First-principles data

## wurtzite AlN (P63mc), Ni on Al's site
r²SCAN with HSE06 band edges results
ZPL (e⁻ capture at q = 0): 2.92 eV
Franck–Condon shift for electron capture at charge 0: 0.63 eV
mean phonon energy Eph for capture of an electron by the 0 charge state: 86 meV
lower bound on the Huang–Rhys factor S for electron capture in charge state 0: 7.3
classical electron capture barrier ΔEb (initial charge 0): 2.10 eV
peak photon energy emitted if electron capture by the 0 charge state is radiative: 2.29 eV

## 4H-SiC, Ga–vacancy complex (Ga(Si)–V(Si))
DFT-HSE06 results
remark: Ga_Si–v_Si(-1) can rearrange into a lower defect; Ga_Si–v_Si can rearrange into a lower defect; v_Si can rearrange into a lower defect
binding energy (positive if bound) for Ga(Si)⁻ + V(Si)⁰ → (Ga(Si)–V(Si))⁻: -0.15 eV